First-principles data

[r2SCAN+rVV10] Sn2SrSe3 (P-3m1): cell volume (Z = 1) = 170.3 Å³
[r2SCAN+D3(BJ)] Mg2CaCl6 (C2/m): cell volume = 426.4 Å³, number of atoms in the cell = 18
[DFT-r2SCAN] ordered Ta0.5Nb0.5P (Pmm2): cell volume (8 atoms) = 126.7 Å³
[DFT-r2SCAN] YRh2Ga3 (P6/mmm): cell volume (6 atoms) = 101.4 Å³
[r2SCAN+U] Fe3CsO4 (P-42c): cell volume (Z = 2) = 335.8 Å³, volume per atom = 20.99 Å³
[DFT-r2SCAN] GaCsSiO4 (Pna21): cell volume = 471.8 Å³, number of atoms in the cell = 28
[DFT-r2SCAN] SnHgAgCuSe2Te2 (C2): cell volume = 466.4 Å³, number of formula units Z = 2, volume per atom = 29.15 Å³
[r2SCAN+rVV10] In2Li2TeSe3 (C2): cell volume (16 atoms) = 438.7 Å³, volume per atom = 27.42 Å³
[PET-MAD-S 1.6 (machine-learned potential)] CuAgO4 (Amm2): cell volume (Z = 2) = 127.1 Å³
[SevenNet-l3i5 (machine-learned potential)] MnSrTeO6 (P312): cell volume (9 atoms) = 125.7 Å³, volume per atom = 13.97 Å³
[r2SCAN+rVV10] MnMo2V6 (C2/m): cell volume = 238.8 Å³, number of atoms in the cell = 18
[DFT-HSE06] InNi2IrC (P4/mmm): cell volume = 61.32 Å³, number of atoms in the cell = 5